DFT results

Compound & Symmetry & System & Method & Remark & Result \\
\hline
PuK$_{2}$Br$_{2}$Cl$_{4}$ & C2/m & - & r2SCAN+U & - & hull distance 20 meV atom⁻¹; calculated density 3.51 g cm⁻³ \\
CrHf$_{2}$B$_{2}$ & P4/mbm & - & r2SCAN & - & elastic tensor component C$_{11}$ 368 GPa; elastic tensor component C$_{12}$ 115 GPa; elastic tensor component C$_{13}$ 109 GPa; elastic tensor component C$_{33}$ 325 GPa; elastic tensor component C$_{44}$ 189 GPa; elastic tensor component C$_{66}$ 150 GPa \\
ilmenite-type MnNiO3 & R-3 & -1% biaxial strain in the (0001) plane & HSE06 & - & ε$_{zz}$ (z normal to the (0001) plane) 0.834 % \\
HgCd2Te3 & Cmc21 & - & r2SCAN+rVV10 & - & vibrational free energy at 50 K 15 meV atom⁻¹; vibrational free energy at 100 K 5 meV atom⁻¹; vibrational free energy at 200 K -30 meV atom⁻¹; vibrational free energy at 298 K -76 meV atom⁻¹; vibrational free energy at 600 K -262 meV atom⁻¹; vibrational free energy at 1000 K -570 meV atom⁻¹ \\
CuYRbCl$_{5}$ & C2/c & - & HSE06 & - & calculated lowest direct bandgap 3.90 eV; calculated SOC-corrected band gap 3.86 eV \\
C$_{10}$H$_{4}$Cl$_{2}$N$_{2}$S & P$\bar{1}$ & - & r2SCAN+rVV10 & - & elastic tensor component C$_{11}$ 22.5 GPa; elastic tensor component C$_{12}$ 2.2 GPa; elastic tensor component C$_{13}$ 4.9 GPa; elastic tensor component C$_{22}$ 32.7 GPa; elastic tensor component C$_{23}$ 7.8 GPa; elastic tensor component C$_{33}$ 27.7 GPa \\
quartz-type GeO$_{2}$ & - & Si$_{Ge}$-F$_{O}$ associate & r2SCAN & - & E$_{b}$ for F$_{O}^{+1}$ + Si$_{Ge}^{0}$ → (F$_{O}$–Si$_{Ge}$)$^{+1}$ (positive = bound) 0.08 eV \\
Ca$_{2}$SrF$_{6}$ & I4/mmm & - & r2SCAN & - & strontium phonon band centre 160 cm-1; calcium phonon band centre 219 cm-1; fluorine phonon band centre 264 cm-1 \\
samarium ruthenium boride SmRu₂B₂ & No. 70 & - & r2SCAN & - & Sm 5d PDOS at E$_{F}$ (states/eV/Sm atom) 0.24; Ru 4d PDOS at E$_{F}$ (states/eV/Ru atom) 0.51; B 2p PDOS at E$_{F}$ (states/eV/B atom) 0.14 \\
SnGdO & C2/m & - & PBEsol & - & density of states within about 0.4 eV of the Fermi energy 1.239 states/eV per atom; Voigt–Reuss–Hill shear modulus 35.83 GPa; E$_{Hill}$ 92.89 GPa; highest phonon frequency at q = 0 for the cell used in the calculation 419.9 cm-1; largest atomic spin magnetic moment 6.772 Bohr magnetons; Poisson's ratio ν$_{H}$ in the Hill approximation 0.296 \\
SnW$_{2}$Se$_{4}$Te$_{2}$ & P3m1 & - & LDA & doubtful: it includes the strain energy of another functional's geometry & formation enthalpy -0.34 eV per atom \\
VCsS$_{2}$ & C2/c & T = 300 K & r2SCAN+rVV10 & - & lattice heat conductivity 2.3 W/(m·K); monoisotopic lattice thermal conductivity 2.3 W/(m·K); phonon thermal conductivity κ$_{ph}$ in grains of size 100 nm 1.9 W/(m·K); lattice thermal diffusivity 1.8 mm²/s; volumetric specific heat at constant volume 1.27 MJ/(m³ K); heat-capacity-weighted anharmonic phonon linewidth as a percentage of frequency 2.4 \\